Simulation summary

r2SCAN meta-GGA predicts that S on O's site next to a vacancy of Zn in wurtzite ZnO (space group P63mc) (remark: S_O–v_Zn can rearrange into a lower defect) has a metastable (2+/+) thermodynamic transition level above the valence band edge of -0.80 eV, a metastable (0/-) thermodynamic transition level above the valence band edge of 0.52 eV and a metastable (-/2-) thermodynamic transition level above the valence band edge of 0.84 eV.
PBE0 gives C incorporated on the O sublattice next to Ca incorporated on the Zr sublattice (C_O–Ca_Zr) in monoclinic ZrO₂ (space group P2₁/c) (remark: the host may rearrange around C_O–Ca_Zr(+1)) a metastable (+/0) thermodynamic transition level above the valence band edge of 3.84 eV.